| Compound | Symmetry | System | Method | Result | experimental value |
|---|---|---|---|---|---|
| NaCuO | I4/mmm | - | DFT (r2SCAN) | C_v(50 K) 14.7 J/(mol K); C_v(100 K) 34.8 J/(mol K); C_v(200 K) 54.6 J/(mol K); C_v(298 K) 63.0 J/(mol K); C_v(600 K) 71.4 J/(mol K); C_v(1000 K) 73.5 J/(mol K) | - |
| Y4CSeS2 | P2/m, monoclinic | - | DFT (r2SCAN) | E above hull 40 meV per atom; crystal binding energy relative to isolated atoms 5.91 eV/atom; electronic density of states at the Fermi level N(E_F) 0.29 per eV per atom; Sommerfeld constant without mass enhancement 5.36 mJ/(mol K²); ρ 5.08 g cm⁻³ | - |
| BaNi5Si3 | Cmcm | - | DFT (r2SCAN) | E above hull 2 meV per atom; crystal binding energy relative to isolated atoms 4.90 eV/atom; electronic density of states at the Fermi level N(E_F) 0.46 per eV per atom; Sommerfeld constant without mass enhancement 9.81 mJ/(mol K²); ρ 6.52 g cm⁻³ | - |
| ZrWAl | Imma, orthorhombic | - | DFT (r2SCAN) | E above hull 83 meV per atom; crystal binding energy relative to isolated atoms 6.04 eV/atom; electronic density of states at the Fermi level N(E_F) 0.75 per eV per atom; Sommerfeld constant without mass enhancement 5.31 mJ/(mol K²); ρ 9.31 g cm⁻³; formation enthalpy with spin-orbit coupling -0.283 eV/atom | - |
| Hf3Ga5 | Cmcm, orthorhombic | - | DFT (r2SCAN) | E above hull 16 meV per atom; crystal binding energy relative to isolated atoms 4.68 eV/atom; electronic density of states at the Fermi level N(E_F) 0.34 per eV per atom; Sommerfeld constant without mass enhancement 6.32 mJ/(mol K²); ρ 10.67 g cm⁻³; formation enthalpy with spin-orbit coupling -0.522 eV/atom | - |
| Au2Ni2SnSb | I4mm | - | PBEsol+DMFT | γ 11.544 mJ/(mol K²) | - |
| Ni3P | P6322, hexagonal | - | PBEsol+DMFT | γ 4.856 mJ/(mol K²) | Ni3P (I-4): Sommerfeld coefficient = 5.76 mJ/(mol K²) (single crystal) |
| Ba6Sb2PS | P21/c, monoclinic | - | r2SCAN+rVV10 | E above hull 68 meV per atom; crystal binding energy relative to isolated atoms 3.98 eV/atom; electronic density of states at the Fermi level N(E_F) 0.36 per eV per atom; Sommerfeld constant without mass enhancement 8.4 mJ/(mol K²); ρ 4.56 g cm⁻³; formation enthalpy with spin-orbit coupling -1.429 eV/atom | - |
| Co2NiGa3 | P-3m1, trigonal | (10-10) face, 7.0 Å thin film | PBEsol+DMFT | γ 10.938 mJ/(mol K²) | - |
| Au2In3Al | P-4m2 | - | DFT (r2SCAN) | E above hull 51 meV per atom; crystal binding energy relative to isolated atoms 3.24 eV/atom; electronic density of states at the Fermi level N(E_F) 0.32 per eV per atom; Sommerfeld constant without mass enhancement 4.50 mJ/(mol K²); ρ 9.55 g cm⁻³; formation enthalpy with spin-orbit coupling -0.330 eV/atom | - |
| MoCu3 | Pmmn, orthorhombic | - | PBEsol+DMFT | γ 12.348 mJ/(mol K²) | - |
| AgHgCdInS4 | I-4, tetragonal | - | r2SCAN+rVV10, harmonic, at constant volume | harmonic heat capacity C_V at 298 K (r2SCAN) 185.6 J/(mol K) | - |
| Rh4Si3As | Pm, monoclinic | - | DFT (r2SCAN) | E above hull 22 meV per atom; crystal binding energy relative to isolated atoms 5.61 eV/atom; electronic density of states at the Fermi level N(E_F) 0.19 per eV per atom; Sommerfeld constant without mass enhancement 3.52 mJ/(mol K²); ρ 8.31 g cm⁻³ | - |
| YNiSiC | P4/nmm, tetragonal | - | DFT (r2SCAN) | E above hull 63 meV per atom; crystal binding energy relative to isolated atoms 5.90 eV/atom; electronic density of states at the Fermi level N(E_F) 0.36 per eV per atom; Sommerfeld constant without mass enhancement 3.36 mJ/(mol K²); ρ 5.42 g cm⁻³ | - |
| Sc3TiAl4 | P4/mmm, tetragonal | - | DFT (r2SCAN) | E above hull 35 meV per atom; crystal binding energy relative to isolated atoms 4.33 eV/atom; electronic density of states at the Fermi level N(E_F) 0.34 per eV per atom; Sommerfeld constant without mass enhancement 6.40 mJ/(mol K²); ρ 3.28 g cm⁻³ | - |
| Y3InN4 | R-3m | - | PET-MAD, harmonic, at constant volume, on a structure that the potential relaxed and DFT didn't | harmonic phonon heat capacity at 298 K calculated with a machine-learned potential 167.2 J/(mol K) | - |
| Zr3RhFe2Al3 | P-62m, hexagonal | - | PBEsol+DMFT | γ 18.468 mJ/(mol K²) | - |
| La3Ge2Si2 | C2/m, monoclinic | - | DFT (r2SCAN) | E above hull 0.0 meV per atom; crystal binding energy relative to isolated atoms 4.99 eV/atom; electronic density of states at the Fermi level N(E_F) 0.35 per eV per atom; Sommerfeld constant without mass enhancement 5.88 mJ/(mol K²); ρ 5.85 g cm⁻³ | - |
| Zr2VNi | P4/mmm, tetragonal | - | DFT (r2SCAN) | E above hull 65 meV per atom; crystal binding energy relative to isolated atoms 5.34 eV/atom; electronic density of states at the Fermi level N(E_F) 1.15 per eV per atom; Sommerfeld constant without mass enhancement 10.80 mJ/(mol K²); ρ 6.88 g cm⁻³ | - |
| MgSn(BO3)2 | R-3 | - | harmonic phonons in HSE06 (as a correction to r2SCAN's) | S_vib (298 K, HSE06) 128 J/(mol K); C_V (298 K, harmonic, HSE06) 151 J/(mol K); first phononic band gap edge ratio ω_top/ω_bottom from HSE06 (1 when there is no gap) 1.33; HSE06 highest zone-center phonon frequency without the non-analytical correction 1267 cm⁻¹; frequency of the most unstable phonon mode in HSE06 (negative, or 0 if all modes are stable) 0 cm⁻¹; lowest zone-center optical phonon frequency (HSE06, imaginary shown as negative) 220 cm⁻¹ | - |
| V12CrSi3 | Pmmm, orthorhombic | - | DFT (r2SCAN) | E above hull 15 meV per atom; crystal binding energy relative to isolated atoms 4.97 eV/atom; electronic density of states at the Fermi level N(E_F) 0.97 per eV per atom; Sommerfeld constant without mass enhancement 36.6 mJ/(mol K²); ρ 6.06 g cm⁻³ | - |
| NbNiB | Cmcm | - | DFT (r2SCAN) | C_v(50 K) 8.4 J/(mol K); C_v(100 K) 27.9 J/(mol K); C_v(200 K) 48.6 J/(mol K); C_v(298 K) 58.8 J/(mol K); C_v(600 K) 69.9 J/(mol K); C_v(1000 K) 72.9 J/(mol K) | - |
| Ba3Ag4Sn8 | C2/m | - | DFT (r2SCAN) | E above hull 0.0 meV per atom; crystal binding energy relative to isolated atoms 3.35 eV/atom; electronic density of states at the Fermi level N(E_F) 0.28 per eV per atom; Sommerfeld constant without mass enhancement 9.9 mJ/(mol K²); ρ 7.00 g cm⁻³; formation enthalpy with spin-orbit coupling -0.440 eV/atom | - |
| GeNb3S6 | P63/mcm, hexagonal | - | DFT (r2SCAN) | C_v(50 K) 42 J/(mol K); C_v(100 K) 108 J/(mol K); C_v(200 K) 190 J/(mol K); C_v(298 K) 219 J/(mol K); C_v(600 K) 241 J/(mol K); C_v(1000 K) 246 J/(mol K) | - |